Calculated properties

Task: estimate the PET-OMat-S (machine-learned potential) result for Al<sub>2</sub>CuPtAg<sub>2</sub> (C2) (remark: doubtful: the cells may differ in a second way, such as a distortion that only some of them made, so their differences needn't come from the stated change).
Answer: volume of the conventional unit cell (Z = 2) 188.7 Å³

Q: What does PBE+rVV10L give for AlCu (Pmmn)?
A: The unit-cell volume (Z = 2) is 54.34 Å³.

Task: estimate the DFT (r2SCAN) result for Ir<sub>2</sub>MgSrSi (P4/nmm).
Answer: unit cell volume (Z = 2) 187.8 Å³ and volume per atom 18.78 Å³

Task: estimate the DFT-PBEsol result for Ti<sub>5</sub>N (C2/c).
Answer: unit-cell volume (Z = 4) 350.9 Å³ and volume per atom 14.62 Å³

Q: What does rev-vdW-DF2 give for SnTe<sub>2</sub> (P-3m1)?
A: The volume of the unit cell (3 atoms) is 93.91 Å³.

Task: estimate the DFT (LDA) result for ordered Mg<sub>0.5</sub>Zn<sub>0.5</sub>Ag (Fm-3m).
Answer: conventional cell volume 248.3 Å³ and number of atoms in the cell 16

Q: What does PBEsol+D3 give for GaLiSSe (I2<sub>1</sub>2<sub>1</sub>2<sub>1</sub>)?
A: The volume of the unit cell is 333.3 Å³, the number of atoms in the cell is 16 and the volume per atom is 20.83 Å³.

Q: What does DFT (r2SCAN) give for Ba<sub>4</sub>PBiO (I4mm)?
A: The volume of the conventional unit cell is 491.9 Å³ and the number of formula units Z is 2.

Q: What does DFT (r2SCAN) give for face-centered cubic Pt?
A: The unit cell volume (4 atoms) is 61.35 Å³.

Task: estimate the DFT (r2SCAN) result for Ti<sub>2</sub>AgNdO<sub>6</sub> (Pmc2<sub>1</sub>).
Answer: volume of the conventional unit cell 231.4 Å³ and number of atoms in the cell 20

Q: What does HSE12s give for Pt<sub>2</sub>Fe (Immm) (remark: doubtful: it relaxed to a cell whose proportions differ from the given one's by over 8%)?
A: The unit cell volume is 88.30 Å³ and the number of atoms in the cell is 6.

Task: estimate the r²SCAN+rVV10 result for ordered Na<sub>1.5</sub>Li<sub>1.5</sub>Sb (P-3m1).
Answer: unit cell volume (16 atoms) 382.9 Å³

Task: estimate the DFT (r2SCAN) result for ordered Ba<sub>1.5</sub>Sr<sub>0.5</sub>Ag (C2/m).
Answer: volume of the conventional unit cell 1103 Å³, number of atoms in the cell 24 and volume per atom 45.94 Å³

Q: What does DFT (r2SCAN) give for TiNi4Cu3 (I4/mmm)?
A: The cell volume V is 181.3 Å³ and the number of atoms in the cell is 16.

Task: estimate the r²SCAN+rVV10 result for SnO (Pmn2<sub>1</sub>).
Answer: volume of the unit cell 76.09 Å³ and number of atoms in the cell 4

Q: What does hybrid DFT (HSE06) give for VTi<sub>2</sub>GeSi<sub>5</sub> (C2)?
A: The conventional cell volume is 245.5 Å³, the number of atoms in the cell is 18 and the volume per atom is 13.64 Å³.

Q: What does DFT (r2SCAN) give for ZnCd<sub>2</sub>Te<sub>2</sub>Se (Cmc2<sub>1</sub>)?
A: The unit-cell volume is 734.4 Å³, the number of atoms in the cell is 24 and the volume per atom is 30.60 Å³.

Q: What does r²SCAN+U give for LiMnSiO4 (Cmcm)?
A: The unit-cell volume (Z = 4) is 273.0 Å³.

Q: What does DFT (r2SCAN) give for AlZn<sub>4</sub>Ca (Cmmm)?
A: The unit-cell volume is 208.4 Å³ and the number of atoms in the cell is 12.

Task: estimate the DFT (r2SCAN) result for InZr<sub>4</sub>Si (P4/mcc).
Answer: unit cell volume 253.9 Å³ and number of atoms in the cell 12

Q: What does DFT-PBEsol give for AlNi<sub>2</sub>Y (P6<sub>3</sub>/mmc)?
A: The cell volume is 128.8 Å³ and the number of atoms in the cell is 8.

Task: estimate the DFT (r2SCAN) result for LiNbO3-type TiZnO<sub>3</sub>.
Answer: conventional cell volume (hexagonal axes) 307.5 Å³ and number of atoms in the cell 30

Task: estimate the Stillinger-Weber (force field) result for Zn<sub>2</sub>SSe (Pmn2<sub>1</sub>).
Answer: conventional cell volume 171.3 Å³ and number of formula units Z 2

Task: estimate the r²SCAN+U result for TiCa<sub>2</sub>F<sub>6</sub> (P-3m1).
Answer: volume of the unit cell (Z = 8) 918.0 Å³ and volume per atom 12.75 Å³